Calculated properties

Ca2LuPd7P3 [I-4m2]
functional: HSE06
unit cell volume: 453.3 Å³
number of atoms in the cell: 26

Sc2Pd6Pt [Fmmm, #69]
functional: r2SCAN
volume of the conventional unit cell: 569.9 Å³
number of formula units Z: 4

CuCN (cuprous cyanide) [P6_3mc, #186]
functional: r2SCAN
volume of the unit cell: 74.34 Å³
number of atoms in the cell: 6

ordered Sc0.5Ga0.5N [C2/m, #12]
functional: r2SCAN
unit-cell volume (16 atoms): 167.3 Å³
volume per atom: 10.46 Å³

Ca2Pd2Cu [C2/c, #15]
functional: r2SCAN
unit cell volume (Z = 4): 409.6 Å³
volume per atom: 20.48 Å³

EuCu3Fe4O12 [Im-3]
functional: r2SCAN
cell volume (40 atoms): 390.0 Å³

SrCaSb2O4Cl2 [Amm2, #38]
functional: optB86b-vdW
volume of the conventional unit cell: 358.5 Å³
number of formula units Z: 2
volume per atom: 17.92 Å³

hcp nickel [P6_3/mmc, #194]
functional: PBEsol
conventional cell volume: 20.89 Å³
number of atoms in the cell: 2

W2Ge [Ibam, #72]
functional: r2SCAN
volume of the unit cell: 183.5 Å³
number of formula units Z: 4
volume per atom: 15.29 Å³

Cs3TaSe6 [P1, #1]
functional: r2SCAN
unit cell volume (20 atoms): 778.4 Å³
volume per atom: 38.92 Å³

Cd2CuO3 [Immm]
functional: PBEsol
cell volume: 144.2 Å³
number of formula units Z: 2
volume per atom: 12.02 Å³

TiWCoPt [Pmmm, #47]
functional: optPBE-vdW
cell volume: 57.51 Å³
number of formula units Z: 1
volume per atom: 14.38 Å³

MgAl2ZrO6 [P4/mmm, #123]
functional: SevenNet-0 (machine-learned potential)
unit cell volume (Z = 1): 98.00 Å³

SnPbGe4 [Imm2, #44]
functional: vdW-DF-cx
unit-cell volume: 342.4 Å³
number of atoms in the cell: 12

LaHgS2 [Pmma, #51]
functional: MACE-MPA-0 (machine-learned potential)
unit-cell volume: 202.1 Å³
number of formula units Z: 2

ordered Sn0.25Si0.75O2 [P-4m2, #115]
functional: HSE06
unit cell volume: 231.2 Å³
number of atoms in the cell: 12

ThMn5 [Amm2, #38]
functional: r2SCAN
cell volume V (Z = 2): 217.7 Å³

Al2NP [R3m, #160]
functional: PBEsol
unit cell volume (hexagonal axes, 12 atoms): 179.3 Å³

KTlPdBr4 [Pmmm]
functional: r2SCAN+rVV10
unit cell volume: 231.0 Å³
number of atoms in the cell: 7

ZrRh [Pnma, #62]
functional: LDA
cell volume V (8 atoms): 138.6 Å³

PbO2 (lead(IV) oxide) [I4/m, #87]
functional: r2SCAN+rVV10
conventional cell volume (24 atoms): 418.6 Å³

WHf3O8 [C2/m, #12]
functional: r2SCAN
unit cell volume (24 atoms): 292.0 Å³
volume per atom: 12.17 Å³

K2W3Mo3Se6 [P31m, #157]
functional: r2SCAN+rVV10
unit-cell volume: 334.5 Å³
number of formula units Z: 1

Ag3Pd3IrO8 [C2/m, #12]
functional: r2SCAN
volume of the unit cell: 411.9 Å³
number of atoms in the cell: 30
volume per atom: 13.73 Å³